Nb3Sn (sintered powder, in 52 kG field, extrapolated to 0 K) by measurement -> Sommerfeld coefficient 54 mJ/(mol K²)
CeAl3 (low-temperature C/T) by measurement -> Sommerfeld coefficient 1600 mJ/(mol K²)
YBa2Cu3O6.97 (normal-state electronic term at 280 K, approximate, given for oxygen content above 6.92, 280 K) by measurement -> Sommerfeld coefficient 18 mJ/(mol K²)
Sc3FeC4 (from C/T vs T^2 fit between 7 and 14 K) by measurement -> Sommerfeld coefficient 16.96 mJ/(mol K²)
Zr0.9Hf0.1Zn2 (Fd-3m, cubic Laves, MgCu2 type, zero magnetic field) by measurement -> Sommerfeld coefficient 42.3 mJ/(mol K²)
Ti0.9853Fe0.0147 by measurement -> Sommerfeld coefficient 3.8 mJ/(mol K²)
Th0.99935U0.00065 by measurement -> Sommerfeld coefficient 4.45 mJ/(mol K²)
Ti by measurement -> Sommerfeld coefficient 3.31 mJ/(mol K²)
In by measurement -> Sommerfeld coefficient 1.66 mJ/(mol K²)
Ti0.1Nb0.9 (normal state) by measurement -> Sommerfeld coefficient 10.25 mJ/(mol K²)
TiH1.75 by measurement -> Sommerfeld coefficient 3.79 mJ/(mol K²)
ThPt4Ge12 (polycrystal, filled skutterudite) by measurement -> Sommerfeld coefficient 35 mJ/(mol K²)
Hf by measurement -> Sommerfeld coefficient 2.15 mJ/(mol K²)
Mn0.3333TiS2 by measurement -> Sommerfeld coefficient 90 mJ/(mol K²)
Th by measurement -> Sommerfeld coefficient 4 mJ/(mol K²)
Ce5Si3 (low-temperature value) by measurement -> Sommerfeld coefficient 1248 mJ/(mol K²)